Crystal  Symmetry  Method  Result
Rh$_{9}$Ta$_{2}$Zr  P$\bar{3}$m1, #164  HSE  volume of the unit cell 173.6 Å³; number of atoms in the cell 12
MgGe2HfO5  P3m1  rev-vdW-DF2  volume of the unit cell (9 atoms) 136.6 Å³
AlAu$_{5}$  P4/mmm, #123  LDA  volume of the unit cell (Z = 1) 98.49 Å³; volume per atom 16.41 Å³
WTeSe  R3m, #160  rev-vdW-DF2  volume of the unit cell (hexagonal axes) 415.3 Å³; number of atoms in the cell 18; volume per atom 23.07 Å³
rock-salt PbSe  -  GFN1-xTB (tight binding)  volume of the unit cell 208.1 Å³; number of formula units Z 4
ScKS$_{2}$  R$\bar{3}$m, #166  r2SCAN+D3(BJ)-ATM  volume of the unit cell (hexagonal axes) 271.8 Å³; number of formula units Z 3
Zn$_{4}$Ca$_{4}$Si$_{3}$Ge  Imm2, #44  HSEsol  volume of the unit cell 500.3 Å³; number of atoms in the cell 24; volume per atom 20.84 Å³
ZrHf$_{2}$Y$_{4}$O$_{12}$  P1, #1  GGA-PBEsol  volume of the unit cell 245.5 Å³; number of formula units Z 1; volume per atom 12.92 Å³
Bi$_{4}$Au$_{3}$MgBa$_{2}$  P$\bar{4}$m2, #115  r2SCAN+rVV10  volume of the unit cell (10 atoms) 289.9 Å³
Pd$_{4}$La$_{3}$Ca$_{3}$  Amm2, #38  r²SCAN  volume of the unit cell (Z = 2) 536.2 Å³
Zr2TiN4  Pbam  r²SCAN  volume of the unit cell 157.9 Å³; number of atoms in the cell 14
AlRhTi  P6$_{3}$/mmc, #194  r2SCAN+rVV10  volume of the unit cell 87.22 Å³; number of formula units Z 2
TiHf$_{2}$N  P6$_{3}$/mmc, #194  r2SCAN+rVV10  volume of the unit cell (8 atoms) 128.3 Å³
Ba2RhO4  I4/mmm  r²SCAN  volume of the unit cell 213.6 Å³; number of atoms in the cell 14
ZnHgTi2O6  R3  PET-OMAD-S (machine-learned potential)  volume of the unit cell (hexagonal axes, 30 atoms) 332.8 Å³; volume per atom 11.09 Å³
Mn$_{2}$TaB  Cmcm, #63  GGA-PBEsol  volume of the unit cell 171.7 Å³; number of formula units Z 4
ZrNa$_{2}$Cl$_{6}$  R$\bar{3}$, #148  HSE06+D3  volume of the unit cell (hexagonal axes, 27 atoms) 718.2 Å³
LaSrSi$_{4}$  I$\bar{4}$m2, #119  LDA  volume of the unit cell (12 atoms) 254.0 Å³
AuCa$_{2}$As  R$\bar{3}$m, #166  r2SCAN+rVV10  volume of the unit cell (hexagonal axes, Z = 3) 322.7 Å³
GaCdBi2  Fm-3m  LAK  volume of the unit cell 477.7 Å³; number of atoms in the cell 16
Ga$_{2}$GeO$_{5}$  Cmcm, #63  MACE-MPA-0+D3(BJ) (machine-learned potential)  volume of the unit cell 348.3 Å³; number of atoms in the cell 32
PbGaCa  P6$_{3}$/mmc, #194  GGA-PBEsol  volume of the unit cell 310.8 Å³; number of formula units Z 4
GaTlCs$_{6}$Sb$_{4}$  P2$_{1}$/m, #11  r²SCAN  volume of the unit cell 1219 Å³; number of formula units Z 2
PbZnTe2  P-4m2  GGA-PBEsol  volume of the unit cell (Z = 1) 143.2 Å³